Computed values

crystal & space group & method & ΔHf [eV per atom] \\
\hline
CuGaO3 & C2/m & r²SCAN+rVV10 & -1.33 \\